* silver niobium oxide (AgNb3O8) (Ibam): DFT (r2SCAN) mean longitudinal polar phonon 66 meV
* ruthenium phosphide (RuP3) (P-1): DFT (r2SCAN) mean longitudinal polar phonon 44 meV
* cesium lutetium cadmium telluride (CsLuCdTe3) (Cmcm): r2SCAN+rVV10 and r2SCAN mean longitudinal polar phonon 16 meV
* cesium terbium sulfide (CsTbS2) (R-3m): r2SCAN+rVV10 and r2SCAN mean longitudinal polar phonon 33 meV
* SrCaP2 (P-62m): r2SCAN+rVV10 and r2SCAN mean longitudinal polar phonon 34 meV
* strontium aluminum phosphide (Sr3AlP3) (Cmce): r2SCAN+rVV10 and r2SCAN mean longitudinal polar phonon 33 meV
* thallium neodymium sulfide (TlNdS2) (R-3m): r2SCAN+rVV10 and r2SCAN mean longitudinal polar phonon 29 meV